formula  symmetry  system  functional  remark  result
triclinic Ca1 Ge1 O5 Zr1  P1̄  La_Ca  HSE06  -  trap level Et − Ev (+1/-1) 4.87 eV; trap depth Ec − Et (+1/-1) 0.80 eV
rock salt CdO  -  V_O  r2SCAN with HSE06 band edges  further charges may be stable; Its formation energy is below zero at every Fermi level, so either the crystal takes up this defect in bulk, or a competing phase that would limit it isn't listed  trap level Et − Ev (+2/+1) 0.87 eV; trap depth Ec − Et (+2/+1) 0.03 eV; trap level Et − Ev (+1/0) 0.89 eV; trap depth Ec − Et (+1/0) 0.01 eV
trigonal YOF  -  Zr_Y  r2SCAN with HSE06 band edges  -  trap level Et − Ev (+1/0) 5.53 eV; trap depth Ec − Et (+1/0) 1.12 eV; trap level Et − Ev (0/-1) 5.92 eV; trap depth Ec − Et (0/-1) 0.72 eV; trap level Et − Ev (-1/-2) 6.32 eV; trap depth Ec − Et (-1/-2) 0.33 eV
monoclinic Bi₂Te₂O₅(TeO₃)₂  -  Fe_Te, site 4e at 0.04 0.16 0.25  HSE06  further charges may be stable  trap level Et − Ev (+4/+1) 0.65 eV; trap depth Ec − Et (+4/+1) 3.41 eV; trap level Et − Ev (+1/0) 0.67 eV; trap depth Ec − Et (+1/0) 3.40 eV; trap level Et − Ev (0/-1) 0.93 eV; trap depth Ec − Et (0/-1) 3.14 eV
K-phase YSiO₂N  C2/c  Mg_Y, site 4e at 0 0.01 0.25  HSE06  further charges may be stable; By its imaginary polar vibration the perfect crystal would distort at 0 K, and these numbers are for the undistorted form  trap level Et − Ev (0/-1) 1.08 eV; trap depth Ec − Et (0/-1) 4.69 eV
tetragonal In2 Se4 Te1  I4/m  In_Se  r2SCAN+rVV10 with HSE06 band edges  -  trap level Et − Ev (+3/+2) 0.64 eV; trap depth Ec − Et (+3/+2) 1.41 eV; trap level Et − Ev (+2/+1) 0.72 eV; trap depth Ec − Et (+2/+1) 1.33 eV
cubic As4 Ge1 Na8  Fd3̄m  vanadium replacing Ge  r2SCAN with HSE06 band edges  Its formation energy is below zero at every Fermi level, so either the crystal takes up this defect in bulk, or a competing phase that would limit it isn't listed  trap level Et − Ev (+1/0) 0.69 eV; trap depth Ec − Et (+1/0) 0.02 eV
c-In₂O₃  -  C_O–Hᵢ complex  HSE06  C_O–H_i(+7) may not be converged; the host may rearrange around C_O–H_i(+5); C_O–H_i(+5) may not be converged  trap level Et − Ev (+7/+5) 1.14 eV; trap depth Ec − Et (+7/+5) 1.46 eV
2H-CuScO₂  -  Sc_Cu  HSE06  -  trap level Et − Ev (-1/-2) 3.04 eV; trap depth Ec − Et (-1/-2) 0.62 eV; trap level Et − Ev (-2/-4) 3.22 eV; trap depth Ec − Et (-2/-4) 0.45 eV
tetragonal Ag1 In5 Se8  P4̄2m  Hᵢ  r2SCAN+rVV10 with HSE06 band edges  -  trap level Et − Ev (+1/0) 1.17 eV; trap depth Ec − Et (+1/0) 0.02 eV
rhombohedral B6 O1  R3̄m  Cl_O  HSE06  -  trap level Et − Ev (+1/0) 2.70 eV; trap depth Ec − Et (+1/0) 0.11 eV
triclinic Hf3 O8 Ti1  P1̄  Al_Hf, site 2i at 0.22 0.29 0.48  HSE06  -  trap level Et − Ev (+1/-1) 1.34 eV; trap depth Ec − Et (+1/-1) 3.34 eV
hexagonal Mo1 Te2  P6̄m2  F_Te, site 2h at 1/3 2/3 0.08  HSE06  -  trap level Et − Ev (+1/0) 0.54 eV; trap depth Ec − Et (+1/0) 0.74 eV
hexagonal B1 Ba1 F1 O3 Zn1  P6̄  V_O  DD-RSH-CAM  further charges may be stable  trap level Et − Ev (+2/0) 4.72 eV; trap depth Ec − Et (+2/0) 3.03 eV
LuNbO4  P2/c  interstitial Lu  HSE06  further charges may be stable  trap level Et − Ev (+3/+2) 3.60 eV; trap depth Ec − Et (+3/+2) 1.37 eV
orthorhombic C1 N4 Si2  Aea2  Siᵢ  HSE06  -  trap level Et − Ev (-1/-2) 4.55 eV; trap depth Ec − Et (-1/-2) 1.25 eV